monoclinic SrZn2(AsO4)2 (P2_1/c) was studied in r²SCAN, where its cell volume V equals 777.4 Å³, its number of formula units Z equals 4 and its volume per atom equals 14.95 Å³. SrTiIrIn (F-43m) was studied in N12, where its conventional cell volume equals 309.7 Å³ and its number of formula units Z equals 4. Within r²SCAN+rVV10, trigonal Ca5LaNi9 (P31m) is found to have a unit cell volume (15 atoms) of 332.1 Å³. tetragonal Sr2Pb2TeSe3 (I4/mmm) was studied in r²SCAN+rVV10, where its unit cell volume equals 499.2 Å³ and its number of formula units Z equals 2. Within GGA-PBE, hexagonal Co6CdP4 (P-6m2) is found to have a volume of the conventional unit cell of 128.0 Å³ and a number of atoms in the cell of 11. Within SevenNet-l3i5 (machine-learned potential), orthorhombic Co3Ni (Imm2) is found to have a volume of the unit cell of 85.70 Å³ and a number of atoms in the cell of 8. Sn2GeSiO8 (R3m) was studied in MACE-MPA-0+D3(BJ) (machine-learned potential), where its cell volume V (hexagonal axes) equals 863.9 Å³ and its number of atoms in the cell equals 36. orthorhombic Lu3Os (Pnma) was studied in r²SCAN, where its cell volume equals 393.4 Å³ and its number of atoms in the cell equals 16. Within GGA-PBE, fluorite-type PtSn2 (Fm-3m) is found to have a volume of the conventional unit cell (Z = 4) of 285.5 Å³. rhombohedral RaPb2Sb2 (R-3m) was studied in r²SCAN+rVV10, where its cell volume V (hexagonal axes, Z = 3) equals 562.4 Å³. rhombohedral SiBiSe3 (R-3) was studied in rev-vdW-DF2, where its unit cell volume (hexagonal axes, 30 atoms) equals 821.0 Å³. tetragonal Ba4Ga2Te2S5 (P4/mbm) was studied in r²SCAN+rVV10, where its cell volume V (Z = 2) equals 733.5 Å³ and its volume per atom equals 28.21 Å³. Within GGA-PBEsol, monoclinic Li2Au5 (C2/m) is found to have a unit-cell volume (14 atoms) of 227.3 Å³ and a volume per atom of 16.24 Å³. Within CHGNet 0.3.0 (machine-learned potential), Cs2PdAuF6 (Fm-3m) is found to have a volume of the conventional unit cell of 737.9 Å³ and a number of atoms in the cell of 40. monoclinic PbCd3Zn2Se6 (Cm) was studied in GGA-PBEsol, where its volume of the unit cell equals 632.1 Å³ and its number of atoms in the cell equals 24. Within r²SCAN+rVV10, monoclinic Cs4ZnS3 (P2_1/c) is found to have a volume of the unit cell (32 atoms) of 1213 Å³. Within r²SCAN+U+rVV10, monoclinic CsHgNiCl6 (C2) is found to have a unit cell volume of 559.6 Å³, a number of atoms in the cell of 18 and a volume per atom of 31.09 Å³. monoclinic Cs2KNaAu2As2 (Pm) was studied in GGA-PBEsol, where its cell volume V equals 253.9 Å³ and its number of atoms in the cell equals 8. trigonal Co4Ta5Te6 (P-3m1) was studied in r²SCAN+rVV10, where its unit cell volume (15 atoms) equals 343.4 Å³. Within HSE, Sn2Ge (Fm-3m) is found to have a conventional cell volume (12 atoms) of 332.6 Å³. rhombohedral InAlPAs (R3m) was studied in PET-OMAD-S (machine-learned potential), where its unit-cell volume (hexagonal axes, 12 atoms) equals 289.3 Å³ and its volume per atom equals 24.11 Å³. Within r²SCAN+D3(BJ)-ATM, monoclinic ZrWSn2Se8 (C2/m) is found to have a volume of the unit cell (24 atoms) of 624.8 Å³ and a volume per atom of 26.03 Å³. Within SevenNet-l3i5 (machine-learned potential), Ba3HfSn2O9 (P-3m1) is found to have a unit cell volume (Z = 1) of 220.8 Å³. rhombohedral UPt (R-3m) was studied in DFT-LDA, where its unit cell volume (hexagonal axes, Z = 3) equals 105.4 Å³.